lithium cobalt phosphate (Pc, monoclinic), transition: Néel
functional: r²SCAN+U fit to orders
Curie-Weiss temperature by the fit to orders: -7 K
measured: LiCoPO4 (Pnma): Curie-Weiss temperature -90 K

TaFeAs (Pnma, orthorhombic)
functional: r2SCAN
size of the spin polarisation at Fermi level: 0.0 %

ZrMo2Be2 (P4/mbm, tetragonal)
functional: r2SCAN
bulk modulus: 177 GPa

Mg4Pt3H2 (I4/mmm, tetragonal)
functional: r2SCAN
density: 9.67 g/cm³
energy above competing phases: 83 meV/atom
cohesive energy: 3.79 eV/atom
states at Fermi level: 0.15 per eV per atom